Simulation summary

[r²SCAN] IrRh₂Mg₅ (I4/mmm, #139): electron occupation of the 4d subshell per rhodium atom = 8.9, occupied Rh 4d band center relative to the Fermi level = -1.96 eV, electron occupation of the 5d subshell per iridium atom = 8.7, occupied Ir 5d band center relative to the Fermi level = -2.15 eV
[r²SCAN] Cu₄HfSc (P4/mmm, #123): electron occupation of the 3d subshell per scandium atom = 2.0, occupied Sc 3d band center relative to the Fermi level = -2.23 eV, electron occupation of the 5d subshell per hafnium atom = 3.4, occupied Hf 5d band center relative to the Fermi level = -2.65 eV, electron occupation of the 3d subshell per copper atom = 9.7, occupied Cu 3d band center relative to the Fermi level = -3.48 eV